Calculated properties

When LiSrScF6 [P-31c] is calculated with r2SCAN, the energy above the convex hull is 28 meV per atom, the atomisation energy per atom is 5.41 eV atom⁻¹ and the mass per unit volume is 3.33 g/cm³.